We ran LDA on the iron zinc silicide Fe6ZnSi (R-3m, no. 166) (remark: doubtful: the result may owe much to the strain of another method's geometry) and found that its density of states within about 0.2 eV of the Fermi level is 0.905 states/eV per atom and its spin polarisation near the Fermi level is -41.04 %.